DFT results

Q: What does Boltzmann equation in PBEsol give for wurtzite CdS (temperature: 300)?
A: The isotropic average of κph at T = 300 K from the Peierls-Boltzmann equation at the PBEsol level is 12.61 W/(m K), the PBEsol Boltzmann-transport lattice thermal conductivity κl along the lowest-κ direction at 300 K is 12.22 W/(m K), the PBEsol-BTE phonon thermal conductivity anisotropy factor (maximum/minimum) at T = 300 K is 1.10, the mean relative phonon linewidth at 300 K (BTE, PBEsol) is 0.78 % and the fraction of lattice thermal conductivity due to wave-like tunneling at 300 K from the Boltzmann transport equation with PBEsol is 0.33 %.
As measured, CdS (P63mc) has a thermal conductivity of 0.2 W/(cm K) (300 K).

Task: estimate the Boltzmann equation in PBEsol result for rutile SnO₂ (P4₂/mnm, No. 136) (temperature: 300).
Answer: isotropic average of κph at T = 300 K from the Peierls-Boltzmann equation at the PBEsol level 38.27 W/(m K), PBEsol Boltzmann-transport lattice thermal conductivity κl along the lowest-κ direction at 300 K 32.43 W/(m K), PBEsol-BTE phonon thermal conductivity anisotropy factor (maximum/minimum) at T = 300 K 1.54, mean relative phonon linewidth at 300 K (BTE, PBEsol) 0.75 % and fraction of lattice thermal conductivity due to wave-like tunneling at 300 K from the Boltzmann transport equation with PBEsol 0.42 %
When it is measured, the thermal conductivity is 0.295 W/(cm K) (ceramic, 314.6 K, 98 wt% SnO2, bulk density 6.62 g/cm3).